Calculated properties

Calculations on Mn$_3$S$_6$Ti (R3) (temperature: 600 K) with r2SCAN yield a frequency ω at which the normalized cumulative κ$_L$ of 100 nm grains reaches 50% of 68 1/cm and a frequency ω at which the normalized cumulative κ$_L$ of 100 nm grains reaches 90% of 151 1/cm.

Calculations on Ca$_2$MgN$_2$ (P2$_1$/c) (temperature: 300 K) with r2SCAN yield a frequency ω at which the normalized cumulative κ$_L$ of 100 nm grains reaches 50% of 82 1/cm and a frequency ω at which the normalized cumulative κ$_L$ of 100 nm grains reaches 90% of 219 1/cm.